CaCuF4 (I4/mcm) / r2SCAN / magnetic moment 0.00 μB/formula unit
Hf2V2CN3 (P4/mmm) / r2SCAN (remark: doubtful; another spin order may be lower) / magnetic moment 3.29 μB/formula unit
Ba2CdScTe4I (Cmc21) / r2SCAN / magnetic moment 0.00 μB/formula unit
NbMn4In (F-43m) / r2SCAN (remark: other calculations of this phase find no net moment) / magnetic moment 13.60 μB/formula unit
UGeO4 (I41/amd) / r2SCAN+U / magnetic moment 0.00 μB/formula unit
RbBiTi2O6 (Imm2) / r2SCAN+rVV10 / magnetic moment 0.00 μB/formula unit
MnOsSi2 (P21) / LDA (remark: another spin order may be lower) / magnetic moment 0.56 μB/formula unit
Zr2VSe3Te3 (P3m1) / rVV10 (remark: another spin order may be lower) / magnetic moment 1.18 μB/formula unit
La3C4Cl (Immm) / r2SCAN+rVV10 / magnetic moment 0.00 μB/formula unit
SiSe2 (I-42d) / r2SCAN / magnetic moment 0.00 μB/formula unit
FePd3As2 (C2/m) / r2SCAN / magnetic moment 0.00 μB/formula unit
ZrO2 (P42/nmc) / HSE06 / magnetic moment 0.00 μB/formula unit
SrRu2Sb2 (I4/mmm) / PBEsol / magnetic moment 0.00 μB/formula unit
LuAg3Br6 (C2/m) / r2SCAN+rVV10 / magnetic moment 0.00 μB/formula unit
BiCuPd2O6 (Cmmm) / r2SCAN+rVV10 / magnetic moment 0.5 μB/formula unit
Mg2Zn3TeS4 (R3m) / r2SCAN / magnetic moment 0.00 μB/formula unit